First-principles data

Within rSCAN, ZrSc₃ (#123) is found to have a ΔHf of 0.04 eV/atom. Within DFT (r2SCAN), Ag₂Ca₂Ba (#139) is found to have a ΔHf of -0.19 eV/atom.